Simulation summary

Calculations on Ga$_{4}$Te$_{2}$SeS (space group Pm) with GGA-PBE yield a unit cell volume of 235.5 Å³ and a number of formula units Z of 1.

With PET-MAD-S 1.6 (machine-learned potential), we obtain for PbIn$_{2}$O$_{4}$ (lead indium oxide) (space group Ama2) a conventional cell volume of 513.5 Å³, a number of atoms in the cell of 28 and a volume per atom of 18.34 Å³.

Calculations on alpha-quartz SiO$_{2}$ with r²SCAN yield a conventional cell volume (Z = 3) of 113.9 Å³ and a volume per atom of 12.66 Å³.

Calculations on fcc Ag with GGA-PBE yield a volume of the unit cell (4 atoms) of 71.44 Å³.

With GGA-PBEsol, we obtain for La$_{3}$YO (lanthanum yttrium oxide) (space group Pm$\bar{3}$m) a unit cell volume of 132.2 Å³ and a number of atoms in the cell of 5.

With r2SCAN+U, we obtain for MgFeO$_{2}$ (magnesium iron oxide) (space group Fddd) a volume of the conventional unit cell (Z = 8) of 312.6 Å³.

Calculations on GePSe (space group C2/m) with rev-vdW-DF2 yield a unit cell volume of 281.5 Å³, a number of formula units Z of 4 and a volume per atom of 23.46 Å³.

With DFT-LDA, we obtain for Fe$_{2}$Mn intermetallic (space group Cmcm) a unit cell volume (12 atoms) of 117.0 Å³.

With r2SCAN+rVV10, we obtain for W$_{2}$As$_{2}$O$_{9}$ (space group Pmn2$_{1}$) a unit cell volume of 394.7 Å³ and a number of formula units Z of 2.

Calculations on NaLiH2Se2 (space group P1) with GGA-PBEsol yield a unit cell volume (6 atoms) of 121.7 Å³.

With GGA-PBEsol, we obtain for CsLaSe$_{2}$ (cesium lanthanum selenide) (space group R$\bar{3}$m) a volume of the conventional unit cell (hexagonal axes, Z = 3) of 419.3 Å³.

With SG4, we obtain for Li$_{2}$CaY$_{3}$S$_{6}$ (lithium calcium yttrium sulfide) (space group C2/m) a volume of the unit cell of 483.6 Å³ and a number of atoms in the cell of 24.